As measured, ZnTe (F-43m) has an electronic permittivity of 7.28 (300 K). As measured, ZnTe (cubic, F-43m) has a refractive index of 2.99 (at 633 nm). AM05+U gives wurtzite ZnTe [P6$_3$mc] a mean electronic relative permittivity of 8.228 and a long-wavelength refractive index (mean over directions) of 2.868. HSE06 gives a Ge atom occupying a Ga lattice site (site 5 of 5) in Ga$_5$Al$_3$P$_2$As$_6$ [Pm] (1 out of 10) a calculated widest gap near the Fermi level of 0.740 eV and a calculated gap between filled and empty levels of 0.000 eV. r2SCAN gives tetragonal LaVO4 [I41/amd] (at 600 K) a frequency below which heat is carried (50%) of 60 cm-1 and a frequency below which heat is carried (90%) of 172 cm-1. r2SCAN gives Mo$_3$B$_2$ [P4/mbm] a volume of 11.4 Å³ per atom. HSE06 gives AgMoF$_6$ [P$\bar{1}$] a calculated band gap of 1.89 eV. r²SCAN+U+rVV10 gives Fe$_2$O(SO$_4$)$_2$ [C2/m] a shear modulus of 41 GPa and a Young's modulus of 103 GPa. r²SCAN+rVV10 predicts that C20H18O8 [P-1] has a nearest neighbours (H–O) of 1.01 Å, a nearest neighbours (C–H) of 1.08 Å and a nearest neighbours (C–O) of 1.23 Å. r2SCAN gives SrFeGaP [P4/nmm] an electrons per atom (filled shells, Fe 3d) of 6.8, a band centre from the Fermi level (filled shells, Fe 3d) of -2.89 eV, an electrons per atom (filled shells, Ga 4s) of 1.3, a band centre from the Fermi level (filled shells, Ga 4s) of -5.81 eV, an electrons per atom (filled shells, Ga 4p) of 2.2 and a band centre from the Fermi level (filled shells, Ga 4p) of -2.61 eV.